At the PBEsol level, MoW<sub>2</sub>VSi<sub>8</sub> [P4/mmm] shows a cell volume (Z = 1) of 157.6 Å³ and a volume per atom of 13.13 Å³.

At the PBEsol level, YLu2B6 [R-3m] shows a conventional cell volume (hexagonal axes) of 303.2 Å³ and a number of formula units Z of 3.

At the PW91 level, Zr<sub>2</sub>CAl MAX phase [P6<sub>3</sub>/mmc] shows a unit cell volume (Z = 2) of 140.1 Å³ and a volume per atom of 17.51 Å³.

According to PET-OMat-S+D3(BJ) (machine-learned potential), Sb<sub>2</sub>Te<sub>3</sub> [Pnma] has a volume of the conventional unit cell (20 atoms) of 636.0 Å³ and a volume per atom of 31.80 Å³.

At the r2SCAN level, HfPtSi [Pnma] shows a unit cell volume of 191.5 Å³, a number of formula units Z of 4 and a volume per atom of 15.96 Å³.

According to PET-OMat-S (machine-learned potential), TiSiC<sub>2</sub> [P3m1] has a unit cell volume of 94.90 Å³ and a number of atoms in the cell of 8.

According to r²SCAN+U, Mg(IO3)2 [P21] has a unit cell volume (Z = 2) of 268.7 Å³.

According to r2SCAN, Mg2GeSiN4 [Pc] has a volume of the unit cell of 178.4 Å³ and a number of atoms in the cell of 16.

According to PBEsol, inverse spinel SnCd<sub>2</sub>O<sub>4</sub> [Imma] has a conventional cell volume (28 atoms) of 390.5 Å³ and a volume per atom of 13.95 Å³.

At the r2SCAN level, Au<sub>2</sub>Lu [I4/mmm] shows a unit cell volume (6 atoms) of 119.1 Å³ and a volume per atom of 19.85 Å³.

According to r2SCAN, Pt4NiPd3Ge4 [I-42m] has a conventional cell volume (24 atoms) of 361.3 Å³.

At the r2SCAN level, LiN<sub>2</sub> [P6<sub>3</sub>/mmc] shows a conventional cell volume (Z = 2) of 58.02 Å³ and a volume per atom of 9.670 Å³.